DFT results

| compound | space group | system | functional | remark | result |
|---|---|---|---|---|---|
| ZnGa2GeN4 | I-42m | (101) surface, ending in half a plane of Zn over N, from the bulk band edges | r²SCAN | - | surface IP 5.91 eV |
| TiO2(112) (I41/amd)/Cu3TaS4(100) (P-43m) | - | - | r2SCAN+rVV10 | - | interface separation energy 0.531 J m⁻²; closest atomic contact across the interface 1.88 Å; dipole-induced potential shift at the interface 0.0880 eV |
| C10H6O4 | Fdd2 | - | r²SCAN | - | band gap Eg neglecting spin-orbit coupling (r2SCAN) 2.19 eV |
| V6O7F5 | P1 | - | r2SCAN+U | - | n-type DOS effective mass 3.9 m0; NC (300 K) 1.9e+20 per cm³; ΔE to next CB (same spin) 0.08 eV; energy separation to the opposite-spin conduction band minimum 1.37 eV; effective mass of holes 5.2 m0; density of states effective mass of holes 4.8 m0 |
| cesium bromodiiodide | Pnma | temperature: 300 K | r2SCAN+rVV10 | - | frequency ω at which the normalized cumulative κL of 100 nm grains reaches 50% 21 1/cm; frequency ω at which the normalized cumulative κL of 100 nm grains reaches 90% 52 1/cm |
| Zr2IrAl3 | R-3m | (11-23) surface | r²SCAN | - | specific surface energy 1.96 J m⁻² |
| Ba4Sb2O(001) (I4/mmm)/Sr2Ge(001) (Pnma) | - | - | r2SCAN+rVV10 | - | interface separation energy 0.66 J m⁻²; closest atomic contact across the interface 3.22 Å; dipole-induced potential shift at the interface 0.21 eV |
| NaICl3 | C2/m | - | HSE06 | - | calculated energy band gap 1.91 eV |
| SbTeSe4 | P2/m | - | r2SCAN+rVV10 | - | formation energy per atom -0.09 eV per atom |
| CoReF6 | R-3 | - | r2SCAN+U | - | formation energy per atom -2.35 eV per atom |
| Dy2SbSe | R-3m | - | r2SCAN+rVV10 | - | incompressibility 77 GPa |
| SrUP2S8 | P42/mbc | - | r2SCAN+rVV10 | - | U-projected spin moment magnitude from a calculation with spin-orbit coupling 1.80 μB; net μ_spin (SOC) 1.88 μB per formula unit |
| Ca2NiGa3Al4 | P-4m2 | - | GGA-PBEsol | - | formation energy per atom -0.36 eV per atom |
| Sc3SiS2 (001) | Immm | outermost layer ScS, subsurface ScSi | r²SCAN | - | specific surface energy 1.13 J m⁻² |
| TiGe2(010) (Fddd)/Ga2O3(0001) (R-3c) | - | - | r2SCAN+rVV10 | this method failed a lab check: work of separation | interface separation energy 1.11 J m⁻² |
| MgBeSn2P4 | I-4 | - | r²SCAN | - | E_hull 30 meV/atom; cohesive energy 3.52 eV per atom; density 3.67 g/cc; energy of formation including the spin-orbit interaction -0.326 eV per atom |
| RbKHgSb | P63mc | - | HSE06 | doubtful: it includes the strain energy of another functional's geometry | relative energy E_rel (reference: P-6m2 structure) 1.01 meV/atom |
| NaHSe | P4/nmm | - | HSE06+D3 | doubtful: two programs disagree under rev-vdW-DF2 | calculated minimum direct energy gap 3.539 eV |
| GaZr/amorphous SiO2 interface | - | - | r2SCAN with HSE06 band edges | a learned potential made the glass; doubtful | barrier height ΦBp 5.35 eV |
| 4H-silicon carbide | - | (B_Si–B_Si) defect complex | HSE06 | the host may rearrange around B_Si–B_Si(+2); at or just beyond a band edge in HSE06 | ε(2+/0) − Ev -0.04 eV; Ec − ε(2+/0) 3.18 eV |
| inverse perovskite Sr3SbN | - | - | r2SCAN+rVV10 | - | cv at 298 K 0.294 J g⁻¹ K⁻¹ |
| ScAgAu2Al2 | P-3m1 | - | r²SCAN | - | Re(ε) at 633 nm -6.2; imaginary part of the dielectric function at 633 nm 17 |
| Zr2TiSSe5 | Cm | under 2 GPa | r2SCAN+D3(BJ) | - | lowest zone-center optical phonon frequency (negative if imaginary) 64.15 1/cm |
| LiAgHg2Br6 | R-3 | - | HSE06 | - | calculated direct band gap 2.46 eV; calculated band gap in the presence of spin-orbit coupling 2.42 eV; calculated Eg^dir (with SOC) 2.42 eV |
| Sr2CoPoO6 | P21/c | - | r2SCAN+U | - | n-type DOS effective mass 0.62 m0; NC (300 K) 1.2e+19 per cm³; ΔE to next CB (same spin) 1.06 eV; effective mass of holes 1.4 m0; density of states effective mass of holes 2.5 m0; NV (300 K) 1e+20 per cm³ |
| C16H12N2O | P-1 | - | r2SCAN+rVV10 shifted to the HSE06 gap | - | optical absorption edge at 1 μm⁻¹ (direct transitions only) 3.78 eV; calculated absorption edge offset above Eg 0.06 eV; optical absorption edge at 10 μm⁻¹ (direct transitions only) 3.84 eV; absorption coefficient at 589 nm from direct transitions 0.00 per μm; ideal solar conversion efficiency of a 0.5 micron thick PV cell without phonon-assisted absorption 0.3 % |
| Nb6VAl | Pm-3 | - | GGA-PBEsol | - | room-temperature resistivity 80.0 micro-ohm cm |
| ordered Mg0.2Zn0.8Ga | C2/m | - | r²SCAN | - | Re(ε) at 633 nm -21; imaginary part of the dielectric function at 633 nm 41 |
| strontium sulfite | Pnma | - | r²SCAN | - | n-type DOS effective mass 4.5 m0; NC (300 K) 2.4e+20 per cm³; CB1–CB2 separation 0.00 eV; effective mass of holes 3.7 m0; density of states effective mass of holes 5.9 m0; NV (300 K) 3.6e+20 per cm³ |
| CaV2O6 | C2/m | self-trapped electron | r²SCAN | - | self-trapping energy EST 0.58 eV; level position below the CBM 1.39 eV; lattice distortion energy 0.81 eV; migration barrier 0.16 eV |
| ScZrPd | P4mm | - | r²SCAN | - | Re(ε) at 633 nm -7.3; imaginary part of the dielectric function at 633 nm 16 |
| In4Al2P2SbAs3 | Pm | - | PET-OMAD-S (machine-learned potential) | - | formation energy per atom -0.22 eV per atom |